Crystal  Space group  System  Functional  Remark  Result
Nd(SO4)(OH)  P21/c  Sm on Nd's site, in the growth that favours it most  r2SCAN with HSE06 band edges  further charges may be stable  formation energy (charge 0, Fermi level at VBM) 0.06 eV
ordered Cd0.8Zn0.2Se  R3m  V_Se, site 3a at 0 0 0.45, in the growth that favours it most  r2SCAN+rVV10 with HSE06 band edges  further charges may be stable  formation energy (charge +2, Fermi level at VBM) -0.41 eV; formation energy (charge +1, Fermi level at VBM) 1.07 eV; formation energy (charge 0, Fermi level at VBM) 1.79 eV
Ag4CdSi2S7  Cc  N_S, site 4a at 0.24 0.18 0.85, in the growth that favours it most  r2SCAN with HSE06 band edges  further charges may be stable  formation energy (charge -1, Fermi level at VBM) 2.61 eV
antifluorite Mg2Ge  -  Ga_Ge, in the growth that favours it most  r2SCAN with HSE06 band edges  -  formation energy (charge 0, Fermi level at VBM) 0.53 eV; formation energy (charge -1, Fermi level at VBM) 0.55 eV
CuAlTe2  I-42d  Mg_Cu, in the growth that favours it most  r2SCAN+rVV10 with HSE06 band edges  -  formation energy (charge +1, Fermi level at VBM) -0.11 eV; formation energy (charge -1, Fermi level at VBM) 3.60 eV
chalcopyrite CdSnP2  I-42d  Fe on Sn's site, in the growth that favours it most  r2SCAN+rVV10 with HSE06 band edges  -  formation energy (charge +2, Fermi level at VBM) 2.54 eV; formation energy (charge +1, Fermi level at VBM) 2.19 eV; formation energy (charge 0, Fermi level at VBM) 2.34 eV; formation energy (charge -1, Fermi level at VBM) 2.52 eV; formation energy (charge -2, Fermi level at VBM) 3.77 eV; formation energy (charge -3, Fermi level at VBM) 5.84 eV
LiAsF6  R-3  H_i, in the growth that favours it most  r2SCAN with HSE06 band edges  -  formation energy (charge +1, Fermi level at VBM) -3.58 eV; formation energy (charge 0, Fermi level at VBM) 2.01 eV; formation energy (charge -1, Fermi level at VBM) 8.04 eV
GaAl7O12  R-3  Al on Ga's site, in the growth that favours it most  r2SCAN with HSE06 band edges  further charges may be stable; Its formation energy is below zero at every Fermi level, so either the crystal takes up this defect in bulk, or a competing phase that would limit it isn't listed  formation energy (charge 0, Fermi level at VBM) -0.22 eV